Simulation summary

Within PBEsol, Ni<sub>7</sub>Ge (Fm-3m) is found to have an electron phonon coupling lambda (carriers by spin, minority) of 0.34 and a transport electron phonon coupling (carriers by spin, minority) of 0.37.

L12 HfAl3 (Pm-3m) was studied in r2SCAN, where its electron phonon coupling lambda equals 0.38, its three lowest branches share of lambda equals 43 %, its superconducting temperature equals 0.26 K, its superconducting temperature anisotropic equals 0.36 K, its superconducting temperature by McMillan's formula equals 0.31 K and its superconducting temperature by Allen and Dynes formula equals 0.32 K.

Within r2SCAN, In<sub>2</sub>MgLa<sub>3</sub> (P-3m1) is found to have an electron phonon coupling lambda of 0.46, a three lowest branches share of lambda of 27 %, a superconducting temperature of 0.31 K, a superconducting temperature anisotropic of 0.35 K, a superconducting temperature by McMillan's formula of 0.38 K and a superconducting temperature by Allen and Dynes formula of 0.39 K.